When Zr₂VZn (#123) is calculated with DFT (r2SCAN), the net magnetic moment is 0.00 μB per formula unit.
We ran DFT (r2SCAN) on Sc₂Zr₃N₄ (#166) and found that its net magnetic moment is 0.00 μB per formula unit.